First-principles data

According to DFT-HSE06, Ti3Si21N32 in P-6 has a unit cell volume (56 atoms) of 584.6 Å³.
According to rVV10, PdAgC4N4 in Cmcm has a unit cell volume of 722.8 Å³ and a number of formula units Z of 4.
At the r2SCAN+U level, LaCrSbO₆ in #15 shows a unit cell volume of 480.2 Å³, a number of atoms in the cell of 36 and a volume per atom of 13.34 Å³.
At the DFT-r2SCAN level, TaGe in #194 shows a unit cell volume (4 atoms) of 87.06 Å³.
According to DFT-r2SCAN, Co2Ir in P6/mmm has a unit cell volume (3 atoms) of 36.69 Å³ and a volume per atom of 12.23 Å³.
According to HSEsol, A15 Cr₃Ir has a unit cell volume of 109.8 Å³ and a number of atoms in the cell of 8.
According to DFT-PBE, Zr₃Al in #221 has a unit cell volume (4 atoms) of 84.08 Å³.
According to DFT-PBEsol, Fe₄Ti₃Si in #229 has a unit cell volume (16 atoms) of 187.5 Å³.
According to DFT-r2SCAN, PtZn₇Cd in #42 has a unit cell volume (36 atoms) of 531.5 Å³.
At the DFT-PBEsol level, cubic distrontium silicide shows a unit cell volume (12 atoms) of 427.0 Å³ and a volume per atom of 35.58 Å³.
According to r2SCAN+rVV10, Au₂BiP₂ in #12 has a unit cell volume of 439.4 Å³, a number of formula units Z of 4 and a volume per atom of 21.97 Å³.
At the HISS level, VWGe₂Si₂ in #12 shows a unit cell volume (Z = 2) of 161.8 Å³.
According to DFT-PBEsol, ordered Sc₂Se₂.₅S₀.₅ in #6 has a unit cell volume of 232.8 Å³ and a number of atoms in the cell of 10.
According to AM05, Ti₂PdCu in #123 has a unit cell volume (Z = 1) of 58.47 Å³ and a volume per atom of 14.62 Å³.
At the DFT-HSE06 level, Pb₂HfO₄ in #135 shows a unit cell volume (Z = 4) of 510.4 Å³.
At the r2SCAN+SOC level, MgLa2NiIn in P4/mmm shows a unit cell volume of 140.3 Å³ and a number of formula units Z of 1.
According to DFT-r2SCAN, Sc₂TiVO₆ in #146 (remark: not the ground state) has a unit cell volume (hexagonal axes, 30 atoms) of 328.9 Å³ and a volume per atom of 10.96 Å³.
According to HISS, RuAl₇ in #65 has a unit cell volume (16 atoms) of 238.3 Å³ and a volume per atom of 14.89 Å³.
According to DFT-r2SCAN, Hf2GeO6 in C2/c has a unit cell volume of 390.2 Å³, a number of formula units Z of 4 and a volume per atom of 10.84 Å³.
At the PET-MAD-S 1.6+D3(BJ) (machine-learned potential) level, MgCd₂ZnO₄ in #25 shows a unit cell volume (8 atoms) of 109.6 Å³.
According to DFT-r2SCAN, NdS₂ (neodymium disulfide) in #14 has a unit cell volume (12 atoms) of 265.9 Å³ and a volume per atom of 22.16 Å³.
At the DFT-r2SCAN level, Cr₃N in #20 shows a unit cell volume (Z = 4) of 183.8 Å³.
According to DFT-PBEsol, TiSiC₂ in #186 has a unit cell volume of 92.51 Å³ and a number of atoms in the cell of 8.
At the BEEF-vdW level, La₃AuN₃ in #123 shows a unit cell volume of 131.6 Å³ and a number of atoms in the cell of 7.